r²SCAN+rVV10 predicts that InSnSb [R3m] has an interband ε2 at 3 eV of 11 and an interband ε2 at 5 eV of 4.0. r2SCAN predicts that CeRh2 [Fd-3m] has an elastic stiffness constant C11 of 187 GPa, an elastic stiffness constant C12 of 125 GPa and an elastic stiffness constant C44 of 70.1 GPa. r²SCAN+rVV10 predicts that LaInS₃ [P2₁/m] (at a temperature of 300 K) has a phonon frequency at which cumulative κ_lat reaches 50% of the total of 37 1/cm and a phonon frequency at which cumulative κ_lat reaches 90% of the total of 123 1/cm. r2SCAN predicts that Sc₃HfN₄ [Cmmm] (ε_[001] = -1%, uniaxial) has a density of states N(E) averaged over approximately EF ± 0.2 eV of 0.137 states/eV per atom, a strain energy of 1.609 meV per atom and a σ (uniaxial, tension positive) of -4.392 GPa. PBEsol gives Al₅P₂Sb₃ [I4̄m2] (remark: doubtful) a one-third of the trace of the high-frequency dielectric tensor of 10.79 and a n_avg (long-wavelength limit, mean over directions) of 3.284. r²SCAN + spin-orbit coupling predicts that L-SbOF has a hole-band spin splitting of 0.00 meV, a linear spin-splitting coefficient for holes of 0.00 eV Å, a CB spin splitting of 0.00 meV and a k-linear conduction-band spin-splitting coefficient of 0.00 eV Å. r2SCAN gives cryolite-type Na₃GaF₆ a ∂Eg/∂p of 90.2 meV/GPa, a calculated hydrostatic deformation potential of the gap (dE_g/dlnV) of -4.93 eV, a calculated volume deformation potential of the minimum direct band gap of -4.99 eV and a bulk modulus of elasticity of 54.7 GPa. r2SCAN predicts that Ba₆RhPt₂ [Pnnm] has a DOS at EF with SOC of 0.60 per eV per atom. r2SCAN predicts that NbSi [Cmcm] has an elastic stiffness constant C11 of 289 GPa, an elastic stiffness constant C12 of 107 GPa, an elastic stiffness constant C13 of 152 GPa, an elastic stiffness constant C22 of 417 GPa, an elastic stiffness constant C23 of 133 GPa and an elastic stiffness constant C33 of 287 GPa. G0W0 with spin-orbit coupling gives LiBi2VO6 [Cc] a calculated Eg of 3.8 eV. HSE06 gives KMnCl₃ [P4/mbm] an optical permittivity ε_opt of 2.95, a refractive index n of 1.72, an optical birefringence of 0.005, a normal-incidence reflectivity from ε∞ of 0.070 and an optical polarizability of 11.8 Å³ per formula unit. r2SCAN gives Gd₂HfO₅ [C2/c] an elastic stiffness constant C11 of 256 GPa, an elastic stiffness constant C12 of 116 GPa, an elastic stiffness constant C13 of 106 GPa, an elastic stiffness constant C22 of 235 GPa, an elastic stiffness constant C23 of 68.4 GPa and an elastic stiffness constant C33 of 197 GPa. PBEsol gives CdZn₅SSe₅ [P3m1] (ε_[112̄0] = -1.6%, uniaxial) a calculated direct gap Eg,dir of 1.120 eV. r2SCAN predicts that Li2SrZn2Ge2 [R-3m] has an interband ε2 at 0.5 eV of 7.1, an interband ε2 at 0.75 eV of 3.2, an interband ε2 at 1 eV of 3.8, an interband ε2 at 1.25 eV of 11, an interband ε2 at 1.5 eV of 9.6 and an interband ε2 at 2 eV of 12. r²SCAN shifted to the HSE06 gap + spin-orbit coupling predicts that TlH₄Cl [C2/m] has a long-wavelength index of refraction of 1.85, an optical permittivity ε_opt of 3.43, a n at 589 nm of 1.93, a long-wavelength Δn of 0.272, a refractive-index anisotropy at 589 nm of 0.333 and an Abbe value of 14. MGGAC gives YCd₂SbO₆ [R3] a calculated direct gap Eg,dir of 2.839 eV. r2SCAN gives ZnNbO₃F [C2/m] (at a temperature of 300 K) a lattice thermal conductivity along the a axis within a single 100 nm grain of 2.5 W m⁻¹ K⁻¹, a b-axis κph within one 100 nm crystallite of 5.0 W m⁻¹ K⁻¹ and a lattice thermal conductivity κL of an individual 100 nm crystallite along the c axis of 4.0 W m⁻¹ K⁻¹. HSE06 + spin-orbit coupling gives valence-band holes in C₂H₃CuN₄ [P2₁/c] a Seebeck coefficient at 300 K and a carrier concentration of 1e+18 cm⁻³ of 715 μV K⁻¹, a Seebeck coefficient at 300 K and a carrier concentration of 1e+19 cm⁻³ of 516 μV K⁻¹, a Seebeck coefficient at 300 K and a carrier concentration of 1e+20 cm⁻³ of 318 μV K⁻¹ and a Seebeck coefficient at 300 K and a carrier concentration of 1e+21 cm⁻³ of 124 μV K⁻¹. r²SCAN+rVV10 predicts that C9H9BrN2O4 [P-1] has a H–N nearest-neighbor distance of 1.02 Å, a H–O nearest-neighbor distance of 1.06 Å, a C–H nearest-neighbor distance of 1.08 Å, a C–O nearest-neighbor distance of 1.23 Å, a C–N nearest-neighbor distance of 1.32 Å and a smallest carbon–carbon separation d_min of 1.34 Å. r²SCAN + spin-orbit coupling gives BaCoP [P4/nmm] an orbital moment μL of Co for spins parallel to the a axis of 0.008 μB. r2SCAN gives Cs₂BO₂(OH) [Pnma] a me*[100] of 0.44 m₀, an electron effective mass along b of 0.49 m₀ and an electron effective mass along [001] of 0.65 m₀. r2SCAN gives AuAlS₂ [I4/mcm] (remark: without LO-TO splitting) an ω_max(Γ) of 494 1/cm. r2SCAN predicts that Sr2Rh4Sb3 [Cmce] has a free-carrier plasma energy without interband screening of 3.00 eV, a smallest principal Drude plasma energy ħω_p of 2.49 eV, an energy of the lowest plasmon mode of 14.15 eV, a plasmonic quality factor −ε1/ε2 at 633 nm of 0.05, a total solar absorptance of an opaque surface of 44 % and a visible light transmittance of a 10 nm film of 33 %. r²SCAN+rVV10 gives Sr2PdCuSb2 [P-6m2] a real part of the relative permittivity at 633 nm of 8.1 and an Im(ε) at 633 nm of 12.